DFT results

crystal  space group  functional  result
Ce3Zn22  I41/amd  r2SCAN meta-GGA  energy above the ground-state hull 0.0 meV per atom; cohesive energy per atom 2.07 eV atom⁻¹; DOS(EF) 0.38 per eV per atom; γ_bare 22.5 mJ/(mol K²); calculated density 7.57 g/cm³
VMoIr6  P-6m2  r2SCAN meta-GGA  energy above the ground-state hull 0.0 meV per atom; cohesive energy per atom 7.09 eV atom⁻¹; DOS(EF) 0.50 per eV per atom; γ_bare 9.36 mJ/(mol K²); calculated density 19.15 g/cm³; ΔEf with SOC -0.454 eV atom⁻¹
BaCa2Ag2In2  R-3m  r2SCAN meta-GGA  energy above the ground-state hull 78 meV per atom; cohesive energy per atom 2.78 eV atom⁻¹; DOS(EF) 0.93 per eV per atom; γ_bare 15.26 mJ/(mol K²); calculated density 5.03 g/cm³
Co2In3  P-3m1  PBEsol+DMFT  electronic specific heat coefficient Cel/T 24.135 mJ/(mol K²)